Computed values

We ran HSE06 on a substitutionally disordered alloy of Sc0.65In0.35TaO4 (space group P2/c) and found that its Ec(k ≈ (0.12, 0, −0.36)) − E_VBM is 5.78 eV, its Ec(k ≈ (0.05, 0.5, −0.34)) − E_VBM is 5.96 eV, its Ec(k ≈ (0.27, 0.5, −0.36)) − E_VBM is 5.97 eV, its Ec(k ≈ (0.36, 0, 0.39)) − E_VBM is 6.04 eV, its gap from the valence-band maximum to the conduction-band edge at zone-boundary k = (0, 0.5, 0) is 6.04 eV and its Ec(k ≈ (0.33, 0, −0.26)) − E_VBM is 6.07 eV.

We ran HSE06 on a substitutionally disordered alloy of Bi2Te1.467Se1.533 (space group R-3m) and found that its gap from the valence-band maximum to the conduction-band edge at zone-boundary k = (0, 0, 1.5) is 1.00 eV.

When a substitutionally disordered alloy of Ba3V1.5Nb0.5O8 (space group R-3m) is calculated with HSE06, the Ec(k ≈ (0.42, 0, 0.93)) − E_VBM is 5.50 eV, the bandgap to the zone-center conduction band edge is 5.67 eV and the gap from the valence-band maximum to the conduction-band edge at zone-boundary k = (0, 0.5, 1) is 5.68 eV.

We ran HSE06 on a random alloy of MoSSe (space group R3m) and found that its Ec(k ≈ (0.33, 0.33, 0)) − E_VBM is 1.50 eV and its Ec(k ≈ (0.33, 0.34, 0.5)) − E_VBM is 1.51 eV.

We ran HSE06 on a substitutionally disordered alloy of Zn0.767Mg0.233SiAs2 (space group I-42d) and found that its Ec(k ≈ (0.07, 0, 1)) − E_VBM is 1.95 eV and its gap from the valence-band maximum to the conduction-band edge at zone-boundary k = (0.5, 0.5, 0) is 2.09 eV.

When a random alloy of Hf0.5Zr0.5SiO4 (space group I41/amd) is calculated with HSE06, the Ec(k ≈ (0.53, 0.43, 0.47)) − E_VBM is 6.63 eV, the Ec(k ≈ (0.3, 0.3, 0.37)) − E_VBM is 6.73 eV and the Ec(k ≈ (0, 0, 0.16)) − E_VBM is 6.94 eV.

We ran HSE06 on a substitutionally disordered alloy of Ca0.9Ba0.1WO4 (space group I41/a) and found that its Ec(k ≈ (0.4, 0.37, 1)) − E_VBM is 5.96 eV, its gap from the valence-band maximum to the conduction-band edge at zone-boundary k = (0, 0, 1) is 5.98 eV and its Ec(k ≈ (0.3, 0.06, 1)) − E_VBM is 6.06 eV.

We ran HSE06 on a substitutionally disordered alloy of ZnSi0.75Sn0.25P2 (space group I-42d) and found that its Ec(k ≈ (0.07, 0, 1)) − E_VBM is 2.01 eV.